DFT results

formula	space group	system	method	remark	maximum phonon frequency at Γ (simulation cell) [cm^-1]
TaCsF3	Pm-3m	keeping the CsVF3 lattice	PBEsol+D3(BJ)-ATM	doubtful: the cells may be in different spin or electronic states, so their differences needn't come from the stated change	525.0